Computed values

With PBEsol, we obtain for UCo5Si3 (P4/mmm) a unit-cell volume (9 atoms) of 111.6 Å³ and a volume per atom of 12.41 Å³.

With HISS, we obtain for Ba2AgCu (R3m) a unit-cell volume (hexagonal axes) of 487.5 Å³ and a number of formula units Z of 3.

Calculations on Ba2Pd12Ge7 (P-6) with r2SCAN yield a unit-cell volume (21 atoms) of 369.6 Å³ and a volume per atom of 17.60 Å³.

With PBE+U, we obtain for AgNi2SbO4 (P4/nmm) a unit-cell volume of 251.4 Å³ and a number of formula units Z of 2.

With r2SCAN, we obtain for Ti2CrB6 (P6/mmm) a unit-cell volume of 74.61 Å³ and a number of formula units Z of 1.

Calculations on La8LuSc5Al2O24 (P-1) with r2SCAN yield a unit-cell volume (Z = 1) of 516.0 Å³.

With r2SCAN, we obtain for Sc3Ag2In (P4/mmm) a unit-cell volume of 124.6 Å³ and a number of formula units Z of 1.

Calculations on Zr2Ni (I4/mcm) with EAM (force field) yield a unit-cell volume of 213.4 Å³ and a number of formula units Z of 4.

Calculations on RaPdPoO6 (P312) with r2SCAN yield a unit-cell volume (Z = 1) of 150.5 Å³.

With r2SCAN, we obtain for Sr2LaNbO6 (P21) a unit-cell volume of 299.4 Å³ and a number of atoms in the cell of 20.

Calculations on NbZrO4 (Pc) with PBE yield a unit-cell volume (Z = 2) of 133.9 Å³ and a volume per atom of 11.16 Å³.

Calculations on Bi2FeAlO6 (R3) with PET-OMat-S (machine-learned potential) yield a unit-cell volume (hexagonal axes) of 364.3 Å³ and a number of atoms in the cell of 30.

With rev-vdW-DF2, we obtain for WReS2Te2 (P-6m2) a unit-cell volume of 129.8 Å³ and a number of formula units Z of 1.

With PBEsol, we obtain for SrGaBO4 (Pnma) a unit-cell volume of 324.2 Å³, a number of atoms in the cell of 28 and a volume per atom of 11.58 Å³.

Calculations on Cd3Zn2SeTe4 (I-4m2) with MACE-MPA-0 (machine-learned potential) yield a unit-cell volume of 648.8 Å³ and a number of formula units Z of 2.

With PBEsol, we obtain for Mg4Pt3Al (P4/mmm) a unit-cell volume (8 atoms) of 127.9 Å³.